First-principles data

As2 Ca2 K1 Rb1 (space group P4mm)
functional: PBEsol
cell volume V (6 atoms): 199.4 Å³

Bi7Se11 (space group P-3m1)
functional: r2SCAN+rVV10
cell volume V: 519.7 Å³
number of formula units Z: 1

Li2PbTa2O7 (space group I4/mmm)
functional: SevenNet-0 (machine-learned potential)
cell volume V (24 atoms): 295.8 Å³

Ga2Se3 (space group I41md)
functional: HSE06
cell volume V (Z = 4): 567.0 Å³
volume per atom: 28.35 Å³

La2GaAl2Si3 (space group Pm)
functional: HSE12s
cell volume V (8 atoms): 166.0 Å³
volume per atom: 20.75 Å³

Ga1 Sb1 Se5 Sn1 (space group Pnma)
functional: r2SCAN+rVV10
cell volume V: 852.8 Å³
number of atoms in the cell: 32

Hf4 Sn2 Ti1 Zr1 (space group I4/mmm)
functional: PET-OMat-S (machine-learned potential)
cell volume V: 341.0 Å³
number of atoms in the cell: 16

Ca2 O4 Pd1 (space group Cmmm)
functional: r2SCAN
cell volume V (14 atoms): 201.4 Å³

Au2 Br1 Rb3 (space group P4/mmm)
functional: r2SCAN
cell volume V (6 atoms): 208.7 Å³

Mg2GeS4 (space group Pnma)
functional: r2SCAN+rVV10
cell volume V (28 atoms): 567.6 Å³

Al4 Co1 Ti2 (space group Cm)
functional: HSE06
cell volume V (Z = 2): 207.6 Å³

O4 Rb1 Re1 (space group R3m)
functional: r2SCAN
cell volume V (hexagonal axes, Z = 3): 398.9 Å³

Hg2 O4 S1 (space group P2/c)
functional: HSEsol
cell volume V (Z = 2): 233.1 Å³
volume per atom: 16.65 Å³

Al1 In1 (space group P$\bar{6}$m2)
functional: PET-MAD-S 1.6 (machine-learned potential)
cell volume V (2 atoms): 41.86 Å³

Nb3 W1 (space group Immm)
functional: HSE06
cell volume V: 138.0 Å³
number of atoms in the cell: 8

Mg1 Pb2 Se5 Sn2 (space group Imm2)
functional: r2SCAN
cell volume V: 540.2 Å³
number of atoms in the cell: 20